crystal	symmetry	method	remark	result
tetragonal Sr2HfTiO6	P4mm	GGA-PBEsol	-	unit cell volume (10 atoms) 128.5 Å³
cubic Eu3S4	I-43d	GGA-PBEsol	-	unit cell volume (28 atoms) 592.5 Å³
hexagonal Mg3ZnNi2In3	P-62m	optPBE-vdW	-	unit-cell volume 164.3 Å³; number of atoms in the cell 9; volume per atom 18.25 Å³
2H β-GaSe	-	r2SCAN+D3(BJ)	-	cell volume V 196.7 Å³; number of formula units Z 4; volume per atom 24.59 Å³
B2 TiNi	Pm-3m	HSE	-	conventional cell volume (2 atoms) 27.62 Å³; volume per atom 13.81 Å³
In5Al2GaSe8	C2	r²SCAN	-	conventional cell volume (32 atoms) 859.4 Å³
hexagonal Mn2PtBe3	P6_3/mmc	r²SCAN	-	conventional cell volume (12 atoms) 136.8 Å³
tetragonal SnF4	I4/mmm	MACE-MPA-0+D3(BJ) (machine-learned potential)	-	cell volume 139.6 Å³; number of atoms in the cell 10
Zn4InGaMg2	P-1	HISS	-	cell volume V 145.7 Å³; number of formula units Z 1; volume per atom 18.22 Å³
orthorhombic FeCo4Pd5	Pmmm	GGA-PBEsol	-	unit cell volume 127.8 Å³; number of atoms in the cell 10
rhombohedral K5AuCO	R3m	GGA-PBE	doubtful	cell volume V (hexagonal axes) 834.5 Å³; number of formula units Z 3
trigonal Ge3Sn	P3m1	GFN1-xTB (tight binding)	-	cell volume V 210.0 Å³; number of formula units Z 2; volume per atom 26.25 Å³